Simulation summary

In3SbO6 (R-3) by r²SCAN => calculated VBM–CBM gap 1.07 eV
RbK2F3 (Immm) by LDA => lowest optical-branch frequency at the BZ center (negative for an imaginary mode) -80.87 cm^-1
Ba8Mg2In (C2/m) by r²SCAN => density of electronic states at ε$_{F}$ 0.69 per eV per atom
Ag$_{3}$Sn (Cmcm, No. 63) by r²SCAN => elastic stiffness C44 29.1 GPa, elastic stiffness C55 31.0 GPa, elastic stiffness C66 22.9 GPa
Cu$_{4}$Sn$_{7}$S$_{16}$ (R3m, No. 160) by r²SCAN => D$_{calc}$ 4.64 g/cm3; vs expt.: Cu4Sn7S16 (trigonal, R-3m): density 4.697 g/cm³ (single crystal, calculated from X-ray cell)
Mg$_{2}$Cd$_{3}$Se$_{5}$ (I$\bar{4}$m2, No. 119), In$_\text{Cd}$, site 4e at 0 0 0.2, in the growth that favours it most by r2SCAN+rVV10 with HSE06 band edges => defect formation energy ΔH$_{D}$,q (q = +1, E$_{F}$ = E$_{V}$) -1.47 eV, defect formation energy ΔH$_{D}$,q (q = 0, E$_{F}$ = E$_{V}$) 0.75 eV
ZrNiGa$_{2}$ (I4mm, No. 107) by r²SCAN (remark: metallic, and in good metals electrons carry most of the heat) => B/G 1.80, longitudinal acoustic velocity 5.63 km/s, shear-wave speed c$_{s}$ 3.18 km/s, average acoustic velocity 3.54 km/s, T$_{D}$ 424 K, κ$_{ph}$,min 1.1 W/(m K)
a-La$_{0.74}$Ti$_{0.26}$O$_{1.63}$ by r2SCAN+rVV10 (remark: a learned potential made the glass) => minimum thermal conductivity at 300 K (Cahill-Pohl model) 0.78 W/(m K), high-T Cahill-Watson-Pohl minimum thermal conductivity 0.86 W/(m K), longitudinal elastic wave speed 4.68 km/s, transverse speed of sound 2.41 km/s
Y5Rh5Ga (Cmcm) by r²SCAN => ω$_{p}$ 2.56 eV, rms band velocity at the Fermi level 3.20 ×10⁵ m/s, interconnect figure of merit ρλ 26.3 ×10⁻¹⁶ Ω m², min. plasma freq. 1.88 eV, maximum plasma frequency 3.22 eV, ρλ product along the best axis 17.4 ×10⁻¹⁶ Ω m²
Sn7Ge9 (P3m1) by r2SCAN+rVV10 (remark: doubtful: it includes the strain energy of another functional's geometry) => ΔE$_{f}$ 0.08 eV/atom
BaZn$_{5}$ (Cmcm, No. 63) by r²SCAN => superconducting gap parameter Δ 0.069 meV, superconducting London penetration depth 61 nm, superconducting coherence length 1200 nm, phonon-enhanced Sommerfeld coefficient 7.4 mJ/(K² mol of formula units), spin-summed Fermi-level DOS 0.36 per eV per atom, ω$_{p}$ 3.9 eV
P63/mmc Hf(10-10) on R3m Ga3PO7(11-20) by r2SCAN+rVV10 => shortest film–substrate distance 2.01 Å
film of Cu (110) [Fm$\bar{3}$m] on CoGe (100) [C2/m] by r2SCAN+rVV10 => interface separation energy 3.63 J/m^2, shortest film–substrate distance 2.50 Å, work function difference (film minus the substrate) -0.165 eV
ZnGa$_{2}$O$_{4}$ (111) [Fd$\bar{3}$m] on an Al$_{4}$C$_{3}$ (0001) [R$\bar{3}$m] substrate by r2SCAN+rVV10 with HSE06 band edges => hole barrier from the film into the substrate -2.04 eV, electron barrier from the substrate into the film 0.239 eV
BaSrGa (I4mm, No. 107) by r2SCAN+rVV10 => Im ε$_{inter}$ at ħω = 3 eV 5.7, Im ε$_{inter}$ at ħω = 5 eV 3.2
Sc$_{3}$PtAuIn$_{3}$ (P$\bar{6}$, No. 174) by r²SCAN => avg. Bader charge (Sc) 1.58 e, avg. Bader charge (Pt) -1.93 e, avg. Bader charge (Au) -1.58 e, avg. Bader charge (In) -0.41 e